Computed values

Cl2F2InK (space group P4/mmm) / HSE06 / formation energy -2.2 eV per atom